{"formula": "HfSi", "sg": "Pm-3m", "xc": "DFT (PBEsol)", "volume of the unit cell (Z = 1) [Å³]": 34.55}
{"formula": "GeSiC2", "sg": "R3m", "xc": "RPBE", "volume of the unit cell (hexagonal axes) [Å³]": 145.9, "number of formula units Z": 3, "volume per atom [Å³]": 12.15}
{"formula": "δ-MoN", "sg": "P63mc", "xc": "PBE+rVV10L", "volume of the unit cell [Å³]": 161.0, "number of atoms in the cell": 16, "volume per atom [Å³]": 10.06}
{"formula": "ScAgO2", "sg": "P63/mmc", "xc": "PET-OMAD-S (machine-learned potential)", "volume of the unit cell (8 atoms) [Å³]": 108.3}
{"formula": "LaNiBi", "sg": "F-43m", "xc": "DFT (PBEsol)", "volume of the unit cell [Å³]": 291.0, "number of atoms in the cell": 12}
{"formula": "CsGaC2S6", "sg": "R-3", "xc": "DFT (PBEsol)", "volume of the unit cell (hexagonal axes) [Å³]": 725.1, "number of atoms in the cell": 30, "volume per atom [Å³]": 24.17}
{"formula": "AgInSTe", "sg": "Cc", "xc": "HSE06 hybrid DFT", "volume of the unit cell (Z = 4) [Å³]": 466.3}
{"formula": "gamma-Ni31Si12", "xc": "r2SCAN+D4", "volume of the unit cell [Å³]": 453.7, "number of atoms in the cell": 43}
{"formula": "WRuAl2", "sg": "P4/mmm", "xc": "PET-OMat-S (machine-learned potential)", "volume of the unit cell (Z = 1) [Å³]": 58.92, "volume per atom [Å³]": 14.73}
{"formula": "Y2MgPdO5", "sg": "Pca21", "xc": "r2SCAN meta-GGA", "volume of the unit cell [Å³]": 905.0, "number of atoms in the cell": 72}
{"formula": "Sr3Pb5TeBr14", "sg": "Pm", "xc": "HSE06+D3", "volume of the unit cell [Å³]": 700.8, "number of formula units Z": 1}
{"formula": "dimorphite (As4S3)", "sg": "Pnma", "xc": "revPBE", "remark": "it relaxed far from the starting structure", "volume of the unit cell [Å³]": 1799, "number of formula units Z": 4, "volume per atom [Å³]": 64.26}
{"formula": "alpha-MnMoO4-type CrVO4", "xc": "HSE06 hybrid DFT", "volume of the unit cell (Z = 8) [Å³]": 560.6}
{"formula": "CdI2-type SiS2", "sg": "P-3m1", "xc": "rev-vdW-DF2", "volume of the unit cell (Z = 1) [Å³]": 54.92, "volume per atom [Å³]": 18.31}
{"formula": "BaSrHfZrO6", "sg": "Pmmm", "xc": "SevenNet-0 (machine-learned potential)", "volume of the unit cell [Å³]": 148.0, "number of formula units Z": 1}
{"formula": "R8 Ge", "sg": "R-3", "xc": "PET-OMAD-S (machine-learned potential)", "volume of the unit cell (hexagonal axes, 24 atoms) [Å³]": 489.3}
{"formula": "TaMoW6", "sg": "P4/mmm", "xc": "MACE-MPA-0 (machine-learned potential)", "volume of the unit cell [Å³]": 129.8, "number of atoms in the cell": 8}
{"formula": "SrAl2S4", "sg": "I422", "xc": "r2SCAN+D3(BJ)-ATM", "volume of the unit cell [Å³]": 325.0, "number of atoms in the cell": 14}
{"formula": "NaYS2", "sg": "R-3m", "xc": "DFT (PBEsol)", "volume of the unit cell (hexagonal axes, Z = 3) [Å³]": 264.7}
{"formula": "TlCaCeBr6", "sg": "P-31c", "xc": "r2SCAN+U", "volume of the unit cell (18 atoms) [Å³]": 694.8, "volume per atom [Å³]": 38.60}
{"formula": "Fe2P-type Pt2Ge", "xc": "revPBE+D3", "volume of the unit cell (9 atoms) [Å³]": 135.1}
{"formula": "ZrNb2VN4", "sg": "Imm2", "xc": "MACE-MPA-0 (machine-learned potential)", "volume of the unit cell (16 atoms) [Å³]": 171.6}
{"formula": "Ge2SnF8", "sg": "C2/m", "xc": "r2SCAN+rVV10", "volume of the unit cell (22 atoms) [Å³]": 320.2, "volume per atom [Å³]": 14.55}
{"formula": "ordered Cu2In0.5Al0.5", "sg": "C2/m", "xc": "r2SCAN meta-GGA", "volume of the unit cell [Å³]": 162.4, "number of atoms in the cell": 12}